First-principles data

r²SCAN run on CsMo₃S₃ (P6₃/m) finished: VLT (10 nm film) = 51 %, width of the energy range where the principal components of Re ε differ in sign = 0.48 eV, average interband ε₂ between 800 and 2500 nm = 0.10
r²SCAN+rVV10 run on Y₃Te₂Se (I4/mmm) finished: VLT (10 nm film) = 69 %, width of the energy range where the principal components of Re ε differ in sign = 0.30 eV, average interband ε₂ between 800 and 2500 nm = 15
r²SCAN run on BiZnF₆ (R3̄) finished: VLT (10 nm film) = 73 %, width of the energy range where the principal components of Re ε differ in sign = 0.10 eV, average interband ε₂ between 800 and 2500 nm = 0.00
r²SCAN run on Ba₆Zn₅Ga (Cmmm) finished: VLT (10 nm film) = 34 %, width of the energy range where the principal components of Re ε differ in sign = 0.00 eV, average interband ε₂ between 800 and 2500 nm = 26
r²SCAN run on Sr₂AuIn (P2₁/m) finished: VLT (10 nm film) = 51 %, width of the energy range where the principal components of Re ε differ in sign = 0.00 eV, average interband ε₂ between 800 and 2500 nm = 33
r²SCAN run on Mg₂Pd₄SnSb (R3̄m) finished: VLT (10 nm film) = 51 %, width of the energy range where the principal components of Re ε differ in sign = 0.00 eV, average interband ε₂ between 800 and 2500 nm = 15
r²SCAN run on K₆InO₄ (P6₃mc) finished: VLT (10 nm film) = 95 %, width of the energy range where the principal components of Re ε differ in sign = 0.42 eV, average interband ε₂ between 800 and 2500 nm = 5.6
r²SCAN run on MgHf5N6 (C2/m) finished: VLT (10 nm film) = 63 %, width of the energy range where the principal components of Re ε differ in sign = 0.00 eV, average interband ε₂ between 800 and 2500 nm = 23